First-principles data

| formula | space group | case | functional | remark | result |
|---|---|---|---|---|---|
| melt-quenched amorphous (B2O3)0.521(P2O5)0.188(CaO)0.291 | - | - | r²SCAN+rVV10 | a learned potential made the glass | S_vib at T = 300 K 1.70 k_B per atom; zero-point energy per atom 115 meV atom⁻¹ |
| SnP2S6 | #146 | - | r²SCAN+rVV10 | - | S_vib at 50 K 23.4 J/(mol K); S_vib at 100 K 73.8 J/(mol K); S_vib at 200 K 166.5 J/(mol K); S_vib at 298 K 237.6 J/(mol K); S_vib at 600 K 379.8 J/(mol K); S_vib at 1000 K 491.4 J/(mol K) |
| Ti3VC2P2 | #164 | - | PBEsol+DMFT | - | Sommerfeld parameter γ 9.760 mJ/(mol K²) |
| Sr3CaRh | #46 | - | r²SCAN | - | energy above the ground-state hull 31 meV atom⁻¹; E_coh per atom 2.76 eV/atom; electronic DOS g(EF) 0.58 per eV per atom; band-structure Sommerfeld coefficient γ_band 6.85 mJ/(mol K²); D_calc 3.36 g cm⁻³ |
| amorphous Ge48In11S25Se16 | - | - | r²SCAN+rVV10 | a learned potential made the glass | S_vib at T = 300 K 4.45 k_B per atom; zero-point energy per atom 30.4 meV atom⁻¹ |
| Rb2Ni3RhF12 | R-3m | - | r²SCAN+U | - | energy above the ground-state hull 51 meV atom⁻¹; electronic DOS g(EF) 0.45 per eV per atom; band-structure Sommerfeld coefficient γ_band 19.1 mJ/(mol K²); D_calc 4.20 g cm⁻³ |
| YMnAl5 | #123 | - | r²SCAN | - | energy above the ground-state hull 70 meV atom⁻¹; E_coh per atom 3.93 eV/atom; electronic DOS g(EF) 0.43 per eV per atom; band-structure Sommerfeld coefficient γ_band 7.14 mJ/(mol K²); D_calc 3.64 g cm⁻³ |
| ordered Mg0.5Zn0.5Rh2Ga | #123 | - | PBEsol+DMFT | - | Sommerfeld parameter γ 3.052 mJ/(mol K²) |
| SrMg3(P2O7)2 | #14 | - | r²SCAN | - | S_vib at 50 K 15 J/(mol K); S_vib at 100 K 70 J/(mol K); S_vib at 200 K 207 J/(mol K); S_vib at 298 K 330 J/(mol K); S_vib at 600 K 623 J/(mol K); S_vib at 1000 K 876 J/(mol K) |
| ordered Hg0.5Zn0.5Te | #115 | - | r²SCAN+rVV10 | - | S_vib at 50 K 21.6 J/(mol K); S_vib at 100 K 44.8 J/(mol K); S_vib at 200 K 75.4 J/(mol K); S_vib at 298 K 94.4 J/(mol K); S_vib at 600 K 128.8 J/(mol K); S_vib at 1000 K 154.2 J/(mol K) |
| Y2Rh5InGe2 | #127 | - | r²SCAN | - | energy above the ground-state hull 6 meV atom⁻¹; E_coh per atom 5.42 eV/atom; electronic DOS g(EF) 0.24 per eV per atom; band-structure Sommerfeld coefficient γ_band 5.6 mJ/(mol K²); D_calc 9.21 g cm⁻³ |
| Cu2Sb (Sb → Zn substitution at 2 of 8 Sb sites) | - | - | r²SCAN | - | relative formation volume -8.07 %; energy of formation ΔEf 0.0524 eV/atom; energy relative to competing phases 0.070 eV/atom |
| SbSe2 | #164 | - | a learned potential, harmonic, on a structure that the potential relaxed and DFT didn't | - | MLIP ratio of the top to the bottom of the first phonon gap (1 if gapless) 1.07; ZPE (MLIP) 21.5 meV atom⁻¹; S_vib (298 K, MLIP) 127.5 J/(mol K) |
| RuAg2Cu3 | P3m1 | +1.2% biaxial strain in the (0001) plane | PBEsol+DMFT | - | Sommerfeld parameter γ 14.310 mJ/(mol K²) |
| La2Pt5Ga3 | #72 | - | r²SCAN | - | energy above the ground-state hull 19 meV atom⁻¹; E_coh per atom 5.52 eV/atom; electronic DOS g(EF) 0.52 per eV per atom; band-structure Sommerfeld coefficient γ_band 12.3 mJ/(mol K²); D_calc 12.42 g cm⁻³; formation energy per atom including spin-orbit coupling -1.015 eV/atom |
| Rb2PdF6 | #186 | - | r²SCAN | - | S_vib at 50 K 42.3 J/(mol K); S_vib at 100 K 106.2 J/(mol K); S_vib at 200 K 206.1 J/(mol K); S_vib at 298 K 278.1 J/(mol K); S_vib at 600 K 422.1 J/(mol K); S_vib at 1000 K 532.8 J/(mol K) |